DFT results

Within DFT (r2SCAN), KPdIrF7 in C2/c is found to have a unit cell volume of 660.4 Å³, a number of atoms in the cell of 40 and a volume per atom of 16.51 Å³.

Within MACE-MPA-0 (machine-learned potential), VMoN in I4₁md is found to have a unit cell volume of 134.5 Å³ and a number of atoms in the cell of 12.

Within MACE-MPA-0 (machine-learned potential), wolframite InTaO4 in P2/c is found to have a unit cell volume of 150.5 Å³, a number of formula units Z of 2 and a volume per atom of 12.54 Å³.

Within DFT (PBEsol), Ag₃NbS₂Se₂ in Cmm2 is found to have a unit cell volume of 432.4 Å³ and a number of atoms in the cell of 16.

Within PET-OMAD-S (machine-learned potential), SnPbSi₂CGe₃ in Cm is found to have a unit cell volume (Z = 2) of 349.4 Å³ and a volume per atom of 21.84 Å³.

Hg₇Cd₈PtTe₈S₈ in P1 was studied in r2SCAN+rVV10, where its unit cell volume (Z = 1) equals 933.8 Å³.

Within r2SCAN+rVV10, TaS₂ in R-3m is found to have a unit cell volume (hexagonal axes) of 354.2 Å³ and a number of formula units Z of 6.

TbP₅O₁₄ in P2₁/c was studied in DFT (r2SCAN), where its unit cell volume equals 998.4 Å³, its number of atoms in the cell equals 80 and its volume per atom equals 12.48 Å³.

Within MACE-MPA-0 (machine-learned potential), Ag₃Pd₃Sn₂ in Pm (remark: doubtful: it relaxed to a cell whose proportions differ from the given one's by over 8%) is found to have a unit cell volume (Z = 1) of 142.1 Å³.

Within r2SCAN+D3(BJ), 1T-VTe₂ in P-3m1 is found to have a unit cell volume of 76.87 Å³ and a number of atoms in the cell of 3.

K₄BaTa₆Si₄O₂₆ in Amm2 was studied in DFT (r2SCAN), where its unit cell volume (Z = 2) equals 1109 Å³.

Within r2SCAN+SOC, Zr₃MoZn₂ in Cmmm is found to have a unit cell volume (12 atoms) of 222.3 Å³.

Pd7Cu in Fm-3m was studied in DFT (PBEsol), where its unit cell volume equals 454.4 Å³ and its number of atoms in the cell equals 32.

Within DFT (r2SCAN), Sr2PdAg in Fm-3m is found to have a unit cell volume of 438.6 Å³, a number of formula units Z of 4 and a volume per atom of 27.42 Å³.

Within DFT (PBEsol), NaScSeTe in R3m is found to have a unit cell volume (hexagonal axes, 12 atoms) of 300.8 Å³ and a volume per atom of 25.06 Å³.

Eu₅W₂B₆ in R-3m was studied in PBE+U, where its unit cell volume (hexagonal axes) equals 762.5 Å³ and its number of atoms in the cell equals 39.

Mg₄Pd₂Pt in R-3m was studied in DFT (r2SCAN), where its unit cell volume (hexagonal axes, 21 atoms) equals 369.6 Å³.

Within DFT (r2SCAN), Pb₃SeTe₂ in Immm is found to have a unit cell volume of 396.7 Å³ and a number of atoms in the cell of 12.

Ti₄CdSiC₂ in P-6m2 was studied in PET-OMAD-S (machine-learned potential), where its unit cell volume equals 108.4 Å³, its number of formula units Z equals 1 and its volume per atom equals 13.55 Å³.

Within DFT (r2SCAN), CaPt₂AlSi in I-4m2 is found to have a unit cell volume (Z = 2) of 182.5 Å³.

Within optB86b-vdW, α-CF₄ is found to have a unit cell volume (20 atoms) of 260.4 Å³ and a volume per atom of 13.02 Å³.

B₂CN in Pmma was studied in DFT (r2SCAN), where its unit cell volume (Z = 2) equals 50.16 Å³ and its volume per atom equals 6.270 Å³.

AgBiSiSe4 in I-4 was studied in PBE0, where its unit cell volume equals 392.6 Å³ and its number of formula units Z equals 2.

Within DFT (r2SCAN), SrBeF₄ in P2₁/c is found to have a unit cell volume of 295.7 Å³ and a number of formula units Z of 4.